DFT results

PBEsol+DMFT predicts that ZrMo₃CN₃ (P3m1) (on the lattice of TiMo3CN3) has a γ of 7.216 mJ/(mol K²).